[DFT (PBEsol)] KO2Cl (Cmcm, orthorhombic): volume of the conventional unit cell (Z = 4) = 285.6 Å³
[DFT (LDA)] AlBN2 (Pm): unit cell volume = 36.71 Å³, number of formula units Z = 1, volume per atom = 9.178 Å³